1. hexagonal Y$_3$MgAlS$_7$ (P6$_3$), at 300 K: DFT-r2SCAN median heat-carrier MFP 34 nm, median group velocity of heat-carrying phonons 2.9 km/s, median phonon scattering time for heat-carrying modes 9.3 ps
2. rock-salt TmN, at 600 K: DFT-r2SCAN median heat-carrier MFP 15 nm, median group velocity of heat-carrying phonons 3.0 km/s, median phonon scattering time for heat-carrying modes 5.8 ps
3. BaCa2Te3 (P-3m1), at 300 K: r2SCAN+rVV10 median heat-carrier MFP 25 nm, median group velocity of heat-carrying phonons 1.7 km/s, median phonon scattering time for heat-carrying modes 14 ps
4. hexagonal La$_3$AgSiSe$_7$ (P6$_3$), at 600 K: DFT-r2SCAN median heat-carrier MFP 12 nm, median group velocity of heat-carrying phonons 2.0 km/s, median phonon scattering time for heat-carrying modes 6.3 ps
5. orthorhombic ZnBeTe$_2$ (Pmn2$_1$), at 600 K: r2SCAN+rVV10 median heat-carrier MFP 68 nm, median group velocity of heat-carrying phonons 2.1 km/s, median phonon scattering time for heat-carrying modes 33 ps
6. orthorhombic Mg$_3$MoN$_3$ (Cmcm), at 300 K: DFT-r2SCAN median heat-carrier MFP 45 nm, median group velocity of heat-carrying phonons 4.1 km/s, median phonon scattering time for heat-carrying modes 10 ps
7. LiCaSb (Pnma), at 300 K: DFT-r2SCAN median heat-carrier MFP 30 nm, median group velocity of heat-carrying phonons 2.3 km/s, median phonon scattering time for heat-carrying modes 13 ps
8. orthorhombic BaSr$_3$S$_4$ (Cmmm), at 300 K: r2SCAN+rVV10 median heat-carrier MFP 68 nm, median group velocity of heat-carrying phonons 2.4 km/s, median phonon scattering time for heat-carrying modes 24 ps
9. orthorhombic Cu$_3$NbTe$_2$S$_2$ (Cmm2), at 600 K: DFT-r2SCAN median heat-carrier MFP 35 nm, median group velocity of heat-carrying phonons 1.9 km/s, median phonon scattering time for heat-carrying modes 18 ps
10. orthorhombic RbLiCe$_2$S$_4$ (Cmcm), at 300 K: r2SCAN+rVV10 median heat-carrier MFP 40 nm, median group velocity of heat-carrying phonons 2.2 km/s, median phonon scattering time for heat-carrying modes 15 ps
11. Ga4As3N (P-43m), at 600 K: DFT-r2SCAN median heat-carrier MFP 66 nm, median group velocity of heat-carrying phonons 2.5 km/s, median phonon scattering time for heat-carrying modes 25 ps
12. BaPt4As6 (C2/c), at 600 K: DFT-r2SCAN median heat-carrier MFP 47 nm, median group velocity of heat-carrying phonons 2.1 km/s, median phonon scattering time for heat-carrying modes 19 ps
13. cubic Ge$_3$P$_4$ (P$\bar{4}$3m), at 300 K: DFT-r2SCAN median heat-carrier MFP 100 nm, median group velocity of heat-carrying phonons 2.6 km/s, median phonon scattering time for heat-carrying modes 34 ps
14. NaSr4Sb3O12 (P21/c), at 600 K: DFT-r2SCAN median heat-carrier MFP 10 nm, median group velocity of heat-carrying phonons 2.9 km/s, median phonon scattering time for heat-carrying modes 2.6 ps
15. rhombohedral Zn$_2$GaCr$_3$Te$_8$ (R$\bar{3}$m), at 600 K: r2SCAN+rVV10 median heat-carrier MFP 74 nm, median group velocity of heat-carrying phonons 2.1 km/s, median phonon scattering time for heat-carrying modes 27 ps
16. MgAgAs-type LuNiSb, at 600 K: DFT-r2SCAN median heat-carrier MFP 25 nm, median group velocity of heat-carrying phonons 2.4 km/s, median phonon scattering time for heat-carrying modes 9.5 ps